Within HISS, IrSbTe in Pmn21 is found to have a cell volume V (6 atoms) of 135.6 Å³.
Zn6CuRuCaSr in Cm was studied in r2SCAN meta-GGA, where its volume of the conventional unit cell (20 atoms) equals 401.0 Å³.
Fe2STe in P-6m2 was studied in SevenNet-l3i5 (machine-learned potential) (remark: doubtful: it relaxed to a cell whose proportions differ from the given one's by over 8%), where its unit-cell volume equals 66.36 Å³, its number of formula units Z equals 1 and its volume per atom equals 16.59 Å³.
ZnLi10P4S16 in P1 was studied in r2SCAN meta-GGA, where its unit cell volume (Z = 1) equals 618.1 Å³.
MgCu2Cl4 in I-42m was studied in r2SCAN meta-GGA, where its unit cell volume (Z = 2) equals 309.3 Å³.
Within r2SCAN0, Ca23ZnHf4O32 in Amm2 is found to have a volume of the unit cell (120 atoms) of 1702 Å³.
ZnMg3Cd2O6 in Cm was studied in DFT (PBEsol), where its volume of the unit cell equals 313.5 Å³ and its number of atoms in the cell equals 24.
Within SevenNet-l3i5 (machine-learned potential), AlGaPd in I4mm is found to have a unit cell volume (Z = 2) of 93.11 Å³.